First-principles data

When hexagonal Mg$_{4}$Rh$_{2}$AlSi [P$\bar{6}$m2, no. 187] is calculated with r2SCAN, the mean interband ε2 from 800 to 2500 nm is 16. We ran r2SCAN+rVV10 with HSE06 band edges on zircon-type HfSiO$_{4}$(100)/hexagonal WSe$_{2}$(0001) and found that its valence offset (film less substrate) is -3.97 eV and its conduction offset (film less substrate) is 1.90 eV.